| Compound | Space group | Theory | Result |
|---|---|---|---|
| In2PTe | P4/mmm | SCAN | unit cell volume (Z = 1) 100.8 Å³; volume per atom 25.21 Å³ |
| C4H6O2N2 | Pc, #7 | r2SCAN+rVV10 | volume of the conventional unit cell 254.0 Å³; number of formula units Z 2 |